First-principles data

Q: What does DFT-r2SCAN give for orthorhombic Ir₂B (space group Fdd2)?
A: The L* is 79, the a* is -1, the CIELAB b* is 4 and the CIELAB chroma C* is 4.

Task: estimate the r2SCAN+U result for MgCr4O8 (space group R-3m).
Answer: magnetization 0.17 T and spin polarization ratio at the Fermi level 26 %

Task: estimate the DFT-HSE06 result for tetragonal SnBaGeSbAs (space group P4₂).
Answer: average volume per atom 31.8 Å³ per atom

Q: What does DFT-r2SCAN give for tetragonal CuBO₂ (space group I4̄2d) (at T = 600 K)?
A: The median free path of the heat carriers is 0.91 nm, the v_median of heat-carrying phonons is 3.2 km s⁻¹ and the median lifetime of the phonons responsible for heat conduction is 0.27 ps.

Q: What does DFT-HSE06 give for tetragonal In₃Cu₃SiSe₈ (space group P4̄)?
A: The calculated smallest valence-to-conduction band separation at the same k-point is 1.43 eV and the calculated band-gap energy (incl. SOC) is 1.39 eV.

Q: What does DFT-r2SCAN give for tetragonal Zn₂Au₄Ni (space group I4/mmm)?
A: The bulk modulus B is 138 GPa.

Q: What does DFT-r2SCAN give for cotunnite-type CaH2 (space group Pnma)?
A: The E_above_hull is 0.0 meV/atom, the E_coh per atom is 2.92 eV atom⁻¹ and the density is 1.98 g/cm^3.
Experimentally, it has a cohesive energy of 2.75 eV per atom and a density of 1.9 g/cm³ (orthorhombic, calculated from unit cell).

Q: What does r2SCAN+U and HSE06 give for rhombohedral FeSb₃P₆O₂₄ (space group R3)?
A: The elastic constant C15 is 3.2 GPa.

Task: estimate the r2SCAN+rVV10 result for Fe2P-type palladium silicide (112̄1) on top of hexagonal Pd₂Ge (112̄1).
Answer: ideal work of separation 3.16 J m-2, minimum interfacial distance 2.36 Å and ΔΦ (Pd₂Si relative to Pd₂Ge) 0.126 eV

Q: What does r2SCAN+SOC give for orthorhombic GaCa₃As₃ (space group Pnma)?
A: The valence-band spin splitting is 0.00 meV, the valence-band spin-splitting constant is 0.00 eV Å, the spin-orbit-induced spin splitting in the conduction band is 0.00 meV and the spin-splitting parameter α of the conduction band is 0.00 eV Å.

Q: What does DFT-r2SCAN give for monoclinic BiSc₆As₂Se₃ (space group C2/m)?
A: The lowest zone-center optical phonon frequency (negative if imaginary) is 65.06 1/cm.

Task: estimate the DFT-HSE06 result for trigonal Mn₂BiF₉ (space group P3̄m1).
Answer: calculated band gap Eg 0.00 eV